compound	symmetry	theory	remark	result
BePrB	P63/mmc	GGA-PBE	-	unit-cell volume (Z = 2) 95.22 Å³
NaBiF6 (sodium hexafluorobismuthate)	R-3	GGA-PBE	-	unit-cell volume (hexagonal axes, Z = 3) 454.3 Å³
Cu5Co	P4/mmm	EAM (force field)	-	unit-cell volume 70.27 Å³; number of atoms in the cell 6
CaSiO2S	P4mm	SevenNet-l3i5 (machine-learned potential)	-	unit-cell volume (5 atoms) 67.45 Å³; volume per atom 13.49 Å³
VRbCs4O4	I41/a	r²SCAN+rVV10	-	unit-cell volume (40 atoms) 1923 Å³; volume per atom 48.08 Å³
Sn2Cs2Te5	I-42m	HSE06+D3	-	unit-cell volume (36 atoms) 1634 Å³
IrRu	P4/mmm	GGA-PBE	-	unit-cell volume (Z = 1) 28.26 Å³; volume per atom 14.13 Å³
AuSbTe	C2/m	r²SCAN+rVV10	-	unit-cell volume 325.1 Å³; number of formula units Z 4
Nb3Ta5N8	Amm2	MACE-MPA-0 (machine-learned potential)	-	unit-cell volume 346.2 Å³; number of formula units Z 2
InGeSb	Cm	HSE06 hybrid DFT	-	unit-cell volume 149.0 Å³; number of formula units Z 2
YCaS2	P63/mmc	GGA-PBEsol	-	unit-cell volume (Z = 2) 170.3 Å³; volume per atom 21.29 Å³
BeMgSe2	I-42d	SG4	-	unit-cell volume 334.5 Å³; number of atoms in the cell 16
L12 FeNi3	Pm-3m	EAM (force field)	-	unit-cell volume (4 atoms) 44.40 Å³
AlFeRuMn	F-43m	r2SCAN meta-GGA	not the ground state; doubtful	unit-cell volume (16 atoms) 210.9 Å³
TiAg2BeTe4	Ama2	GGA-PBEsol	-	unit-cell volume 886.4 Å³; number of atoms in the cell 32
Co3Ge	Pm-3m	r2SCAN meta-GGA	-	unit-cell volume (4 atoms) 46.44 Å³
Sn2GeSi	R3m	GGA-PBE	-	unit-cell volume (hexagonal axes) 347.8 Å³; number of formula units Z 3
demicheleite-(I) (BiSI)	Pnma	optB88-vdW	-	unit-cell volume 379.4 Å³; number of formula units Z 4
Ga3AlIn2N6	P31m	r2SCAN meta-GGA	-	unit-cell volume (Z = 1) 149.9 Å³; volume per atom 12.49 Å³
AlLi2NaF6	P-1	r²SCAN+rVV10	-	unit-cell volume 192.4 Å³; number of formula units Z 2
Li4Rh2La	I4/mmm	r2SCAN meta-GGA	-	unit-cell volume (14 atoms) 224.8 Å³
AgCu2Ca5	I4/mcm	r2SCAN meta-GGA	-	unit-cell volume (32 atoms) 887.0 Å³
Al4NiRh3	P4/mmm	MS2	-	unit-cell volume 102.6 Å³; number of atoms in the cell 8
Ti6AlSn	Pmm2	r2SCAN meta-GGA	-	unit-cell volume (8 atoms) 138.3 Å³